Task: estimate the r²SCAN result for cubic YHf<sub>7</sub>Pd<sub>16</sub>Sn<sub>8</sub> (Fm-3m).
Answer: volume of the conventional unit cell (Z = 4) 2282 Å³

Q: What does r²SCAN give for CuMgO2 (P21/m)?
A: The volume of the conventional unit cell (Z = 4) is 158.4 Å³ and the volume per atom is 9.900 Å³.

Q: What does MACE-MPA-0 (machine-learned potential) give for hexagonal WAl<sub>3</sub>N<sub>4</sub> (P-6m2)?
A: The volume of the conventional unit cell (8 atoms) is 72.95 Å³.

Task: estimate the WC result for rutile hafnia.
Answer: volume of the conventional unit cell 75.07 Å³, number of formula units Z 2 and volume per atom 12.51 Å³

Task: estimate the r²SCAN result for tetragonal IrSi<sub>2</sub> (P4/mbm).
Answer: volume of the conventional unit cell 268.0 Å³ and number of atoms in the cell 18

Task: estimate the r2SCAN+D3(BJ) result for orthorhombic tin disulfide (Ibam).
Answer: volume of the conventional unit cell 350.0 Å³ and number of atoms in the cell 12

Task: estimate the MS-PBEl result for monoclinic Ba<sub>2</sub>CaMgN<sub>8</sub> (C2).
Answer: volume of the conventional unit cell 400.2 Å³ and number of formula units Z 2

Q: What does r²SCAN give for Ce2N2Te (P-3m1)?
A: The volume of the conventional unit cell is 102.0 Å³ and the number of formula units Z is 1.

Task: estimate the GGA-PBEsol result for Mg4SSe3 (R3m).
Answer: volume of the conventional unit cell (hexagonal axes) 605.3 Å³ and number of atoms in the cell 24

Task: estimate the r2SCAN+rVV10 result for AgCu5Zn4 (P4/mmm).
Answer: volume of the conventional unit cell 126.4 Å³, number of atoms in the cell 10 and volume per atom 12.64 Å³

Task: estimate the GGA-PBEsol result for TiPdNiAl (P-6m2).
Answer: volume of the conventional unit cell (8 atoms) 114.0 Å³

Task: estimate the GGA-PBEsol result for tetragonal WRu<sub>3</sub>Ga<sub>2</sub> (P4/mmm).
Answer: volume of the conventional unit cell 82.65 Å³, number of atoms in the cell 6 and volume per atom 13.77 Å³

Q: What does HSE give for EuAgSeF (P4/nmm)?
A: The volume of the conventional unit cell (Z = 2) is 162.0 Å³ and the volume per atom is 20.25 Å³.

Q: What does PET-OMat-S+D3(BJ) (machine-learned potential) give for monoclinic Na<sub>2</sub>AuCoO<sub>4</sub> (Pm)?
A: The volume of the conventional unit cell is 110.8 Å³ and the number of atoms in the cell is 8.

Q: What does Stillinger-Weber (force field) give for monoclinic Zn<sub>3</sub>Hg<sub>2</sub>Se<sub>2</sub>Te<sub>3</sub> (Cm)?
A: The volume of the conventional unit cell is 563.7 Å³ and the number of atoms in the cell is 20.

Q: What does r2SCAN+rVV10 give for trigonal W<sub>3</sub>Mo<sub>2</sub>Se<sub>6</sub>Cl<sub>6</sub> (P31m)?
A: The volume of the conventional unit cell (Z = 1) is 374.9 Å³.

Task: estimate the GGA-PBE result for hexagonal Fe<sub>6</sub>CdSb<sub>4</sub> (P-6m2).
Answer: volume of the conventional unit cell (11 atoms) 196.6 Å³

Task: estimate the r²SCAN result for tetragonal ZrCrSi (P4/nmm).
Answer: volume of the conventional unit cell (6 atoms) 99.42 Å³

Q: What does GGA-PBEsol give for Ba3EuH4Cl4 (I4mm)?
A: The volume of the conventional unit cell is 505.6 Å³ and the number of formula units Z is 2.

Q: What does r2SCAN+D3(BJ) give for monoclinic In<sub>2</sub>STe<sub>2</sub> (C2/m)?
A: The volume of the conventional unit cell is 697.8 Å³ and the number of formula units Z is 4.

Task: estimate the r2SCAN+D3(BJ) result for HfS₃SeTa (#8).
Answer: volume of the conventional unit cell 256.6 Å³ and number of atoms in the cell 12

Task: estimate the r²SCAN result for Ti4Co7Si6 (Im-3m).
Answer: volume of the conventional unit cell (Z = 2) 410.4 Å³

Task: estimate the HSE result for tetragonal YTaN<sub>2</sub>O (P4mm).
Answer: volume of the conventional unit cell 70.02 Å³ and number of formula units Z 1

Task: estimate the r²SCAN result for cubic V<sub>6</sub>RhNi (Pm-3).
Answer: volume of the conventional unit cell (8 atoms) 103.4 Å³ and volume per atom 12.93 Å³